Simulation summary

Task: estimate the r²SCAN result for orthorhombic CaCdLi in Cmcm.
Answer: V/N 24.9 Å3/atom

Task: estimate the HSE result for AlSb in F-43m (+3% uniaxial strain along [110]).
Answer: theoretical band gap 1.53 eV
Experiment gives unstrained AlSb (zincblende, F-43m) a band gap of 1.62 eV.

Q: What does HSE give for CaAl3GeS5 in P-3m1?
A: The theoretical minimum direct energy gap is 1.03 eV.

Q: What does r2SCAN+rVV10 give for CsYMnSe3 in Cmcm?
A: The ΔH_f is -1.70 eV per atom.

Q: What does GFN1-xTB (tight binding) give for wurtzite BN?
A: The C44 is 308.7 GPa, the ν_H is 0.145, the Vickers hardness H_V from an empirical formula is 54.53 GPa, the v_L (polycrystal) is 15.79 km s⁻¹, the transverse acoustic velocity v_T in polycrystalline form is 10.18 km s⁻¹ and the θ_D^el is 1840 K.
Experimentally, it has a Knoop hardness of 3400 kgf/mm² (wurtzite), a longitudinal speed of sound of 16000 m/s (wurtzite, orientational average, inelastic X-ray scattering), a transverse speed of sound of 11450 m/s (wurtzite, orientational average, inelastic X-ray scattering) and a Debye temperature of 1460 K (w-BN (wurtzite)). Experimentally, BN (cubic, F-43m) has a Poisson's ratio of 0.15.

Task: estimate the HSE result for a (112̄0) slab of rhombohedral Cd₄CsP₃ in R3̄m (10.9 Å thin film).
Answer: surface electron affinity (EA) 3.48 eV

Q: What does anisotropic Eliashberg theory in r2SCAN give for tetragonal CoGeNb₄ in P4/mcc?
A: The anisotropic Eliashberg T_c (r2SCAN) is 4.0 K.

Q: What does r²SCAN give for tetragonal CaCdH in P4/nmm?
A: The V/N is 19.4 Å3/atom.

Q: What does r2SCAN+rVV10 give for triclinic F₆H₃N in P1?
A: The V/N is 10.7 Å3/atom.

Task: estimate the GGA-PBE result for RbBa2I5 in Cmcm.
Answer: ΔH_f -1.72 eV per atom

Q: What does GGA-PBEsol give for tetragonal ordered ZnS₀.₅Se₀.₅ in P4̄m2 ((001) in-plane biaxial strain of -3%)?
A: The G_Hill is 30.48 GPa, the modulus of elasticity (Hill average) is 81.23 GPa, the C11 is 133.0 GPa, the C12 is 40.69 GPa and the C13 is 65.62 GPa.

Task: estimate the r2SCAN+D4 result for monoclinic CClNS in P2₁.
Answer: density 1.84 g/cm3 and E_hull (compound itself excluded from the hull) 456 meV atom⁻¹

Task: estimate the GFN1-xTB (tight binding) result for rock-salt CTi in Fm3̄m (under uniaxial strain of -1.5% in the [111] direction).
Answer: strain energy per atom 2.443 meV atom⁻¹ and uniaxial stress (tension positive) -5.358 GPa

Task: estimate the r²SCAN result for Cu5Zn4Ga in P4/mmm.
Answer: solar absorptance of a flat surface 22 %, localised surface plasmon Q factor (−ε_1/ε_2) for 800 nm light 3.39, reflectivity R(λ = 800 nm) 90 %, light transmittance τ_v of a layer of thickness 10 nm under daylight illumination 37 %, difference in reflectivity between polarization directions at a wavelength of 800 nm 5 points and second-highest principal plasma energy divided by the highest 1

Q: What does VASP (PBEsol, Makov-Payne) give for three-coordinated O vacancy next to the Mg dopant in ZrO₂ (Δμ(O) = −4.5 eV)?
A: The thermodynamic trap depth for the first electron is 0.348 eV, the effective correlation energy U_eff is 0.508 eV and the E_B is 1.57 eV.

Q: What does r²SCAN give for rhombohedral GeI₃Rb in R3m?
A: The density is 4.05 g/cm3 and the cohesive energy (E_coh) is 2.55 eV per atom.